Calculated properties

Within r2SCAN+rVV10, amorphous B51Al29Si20 oxide (remark: a learned potential made the glass) is found to have a minimum thermal conductivity at 300 K (Cahill-Pohl model) of 1.1 W/(m K), a glass-limit thermal conductivity from Cahill's formula for T ≫ Θ$_{D}$ of 1.2 W/(m K), a longitudinal sound velocity of 5.46 km/s and a shear wave speed of 3.18 km/s.
Within r2SCAN+rVV10, a-Hf$_{16.3}$Ti$_{10.1}$Lu$_{8.3}$O$_{65.3}$ (remark: a learned potential made the glass) is found to have a minimum thermal conductivity at 300 K (Cahill-Pohl model) of 0.93 W/(m K), a glass-limit thermal conductivity from Cahill's formula for T ≫ Θ$_{D}$ of 1.0 W/(m K), a longitudinal sound velocity of 4.83 km/s and a shear wave speed of 2.53 km/s.
a-Sn$_{16.4}$In$_{15.3}$W$_{3.1}$O$_{65.2}$ was studied in r2SCAN+rVV10 (remark: a learned potential made the glass), where its minimum thermal conductivity at 300 K (Cahill-Pohl model) equals 0.88 W/(m K), its glass-limit thermal conductivity from Cahill's formula for T ≫ Θ$_{D}$ equals 0.97 W/(m K), its longitudinal sound velocity equals 4.74 km/s and its shear wave speed equals 2.48 km/s.
Within r2SCAN+rVV10, a-Sn$_{15.1}$In$_{8.5}$Zn$_{8.5}$Al$_{6.6}$O$_{61.3}$ (remark: a learned potential made the glass) is found to have a minimum thermal conductivity at 300 K (Cahill-Pohl model) of 0.98 W/(m K), a glass-limit thermal conductivity from Cahill's formula for T ≫ Θ$_{D}$ of 1.1 W/(m K), a longitudinal sound velocity of 5.37 km/s and a shear wave speed of 2.72 km/s.
Within r2SCAN+rVV10, a-Nb$_{19}$Ti$_{6.1}$Al$_{3.4}$Si$_{2.2}$O$_{69.3}$ (remark: a learned potential made the glass) is found to have a minimum thermal conductivity at 300 K (Cahill-Pohl model) of 0.95 W/(m K), a glass-limit thermal conductivity from Cahill's formula for T ≫ Θ$_{D}$ of 1.1 W/(m K), a longitudinal sound velocity of 5.13 km/s and a shear wave speed of 2.86 km/s.
Within r2SCAN+rVV10, amorphous Bi70Nb14Ta9Ti7 oxide (remark: a learned potential made the glass) is found to have a minimum thermal conductivity at 300 K (Cahill-Pohl model) of 0.53 W/(m K), a glass-limit thermal conductivity from Cahill's formula for T ≫ Θ$_{D}$ of 0.55 W/(m K), a longitudinal sound velocity of 3.08 km/s and a shear wave speed of 1.63 km/s.
Within r2SCAN+rVV10, a-Al$_{23}$Hf$_{14.1}$O$_{62.8}$ (remark: a learned potential made the glass) is found to have a minimum thermal conductivity at 300 K (Cahill-Pohl model) of 1.2 W/(m K), a glass-limit thermal conductivity from Cahill's formula for T ≫ Θ$_{D}$ of 1.4 W/(m K), a longitudinal sound velocity of 5.91 km/s and a shear wave speed of 3.20 km/s.
Within r2SCAN+rVV10, amorphous Ge30Te43Se27 (remark: a learned potential made the glass; its conductivities tend to be high) is found to have a minimum thermal conductivity at 300 K (Cahill-Pohl model) of 0.25 W/(m K), a glass-limit thermal conductivity from Cahill's formula for T ≫ Θ$_{D}$ of 0.25 W/(m K), a longitudinal sound velocity of 2.22 km/s and a shear wave speed of 1.23 km/s.
a-Hf$_{22.2}$La$_{16.8}$O$_{43.9}$N$_{17.1}$ was studied in r2SCAN+rVV10 (remark: a learned potential made the glass), where its minimum thermal conductivity at 300 K (Cahill-Pohl model) equals 0.76 W/(m K), its glass-limit thermal conductivity from Cahill's formula for T ≫ Θ$_{D}$ equals 0.82 W/(m K), its longitudinal sound velocity equals 4.47 km/s and its shear wave speed equals 2.26 km/s.
Within r2SCAN+rVV10, a-SiBC:H (12 at.% Si, 10 at.% B, 46 at.% C and 32 at.% H, density 2.359 g/cm³) (remark: a learned potential made the glass) is found to have a minimum thermal conductivity at 300 K (Cahill-Pohl model) of 1.9 W/(m K), a glass-limit thermal conductivity from Cahill's formula for T ≫ Θ$_{D}$ of 3.3 W/(m K), a longitudinal sound velocity of 10.4 km/s and a shear wave speed of 5.97 km/s.
Within r2SCAN+rVV10, a-GeAsSe (atomic ratio Ge:As:Se = 16:11:73) (remark: a learned potential made the glass; its conductivities tend to be high) is found to have a minimum thermal conductivity at 300 K (Cahill-Pohl model) of 0.25 W/(m K), a glass-limit thermal conductivity from Cahill's formula for T ≫ Θ$_{D}$ of 0.25 W/(m K), a longitudinal sound velocity of 2.11 km/s and a shear wave speed of 1.14 km/s.
Within r2SCAN+rVV10, a-Zr$_{15.2}$La$_{7.6}$Si$_{6.9}$Hf$_{4.8}$O$_{65.4}$ (remark: a learned potential made the glass) is found to have a minimum thermal conductivity at 300 K (Cahill-Pohl model) of 0.91 W/(m K), a glass-limit thermal conductivity from Cahill's formula for T ≫ Θ$_{D}$ of 1.0 W/(m K), a longitudinal sound velocity of 5.07 km/s and a shear wave speed of 2.59 km/s.
a-Si$_{27.7}$Zr$_{5.7}$O$_{66.7}$ was studied in r2SCAN+rVV10 (remark: a learned potential made the glass), where its minimum thermal conductivity at 300 K (Cahill-Pohl model) equals 0.99 W/(m K), its glass-limit thermal conductivity from Cahill's formula for T ≫ Θ$_{D}$ equals 1.1 W/(m K), its longitudinal sound velocity equals 5.57 km/s and its shear wave speed equals 3.27 km/s.
Within r2SCAN+rVV10, a-SiAsSe (atomic ratio Si:As:Se = 21:46:33) (remark: a learned potential made the glass; its conductivities tend to be high) is found to have a minimum thermal conductivity at 300 K (Cahill-Pohl model) of 0.32 W/(m K), a glass-limit thermal conductivity from Cahill's formula for T ≫ Θ$_{D}$ of 0.33 W/(m K), a longitudinal sound velocity of 2.57 km/s and a shear wave speed of 1.41 km/s.
Within r2SCAN+rVV10, a-Si$_{33.4}$Ca$_{4.1}$O$_{45.6}$N$_{16.9}$ (remark: a learned potential made the glass) is found to have a minimum thermal conductivity at 300 K (Cahill-Pohl model) of 1.2 W/(m K), a glass-limit thermal conductivity from Cahill's formula for T ≫ Θ$_{D}$ of 1.5 W/(m K), a longitudinal sound velocity of 6.85 km/s and a shear wave speed of 4.04 km/s.
a-GeTeSe (atomic ratio Ge:Te:Se = 31:56:13) was studied in r2SCAN+rVV10 (remark: a learned potential made the glass; its conductivities tend to be high), where its minimum thermal conductivity at 300 K (Cahill-Pohl model) equals 0.26 W/(m K), its glass-limit thermal conductivity from Cahill's formula for T ≫ Θ$_{D}$ equals 0.26 W/(m K), its longitudinal sound velocity equals 2.30 km/s and its shear wave speed equals 1.25 km/s.
Within r2SCAN+rVV10, amorphous In38Sn36Al18Hf8 oxide (remark: a learned potential made the glass) is found to have a minimum thermal conductivity at 300 K (Cahill-Pohl model) of 1.0 W/(m K), a glass-limit thermal conductivity from Cahill's formula for T ≫ Θ$_{D}$ of 1.2 W/(m K), a longitudinal sound velocity of 5.55 km/s and a shear wave speed of 2.87 km/s.
amorphous Si54Na30B16 oxide was studied in r2SCAN+rVV10 (remark: a learned potential made the glass), where its minimum thermal conductivity at 300 K (Cahill-Pohl model) equals 0.90 W/(m K), its glass-limit thermal conductivity from Cahill's formula for T ≫ Θ$_{D}$ equals 1.0 W/(m K), its longitudinal sound velocity equals 4.86 km/s and its shear wave speed equals 2.81 km/s.
a-AsTeSe (atomic ratio As:Te:Se = 31:17:52) was studied in r2SCAN+rVV10 (remark: a learned potential made the glass; its conductivities tend to be high), where its minimum thermal conductivity at 300 K (Cahill-Pohl model) equals 0.25 W/(m K), its glass-limit thermal conductivity from Cahill's formula for T ≫ Θ$_{D}$ equals 0.25 W/(m K), its longitudinal sound velocity equals 2.14 km/s and its shear wave speed equals 1.13 km/s.
Within r2SCAN+rVV10, a-Hf$_{26.2}$La$_{6.5}$Si$_{1.7}$O$_{65.6}$ (remark: a learned potential made the glass) is found to have a minimum thermal conductivity at 300 K (Cahill-Pohl model) of 0.87 W/(m K), a glass-limit thermal conductivity from Cahill's formula for T ≫ Θ$_{D}$ of 0.96 W/(m K), a longitudinal sound velocity of 4.70 km/s and a shear wave speed of 2.38 km/s.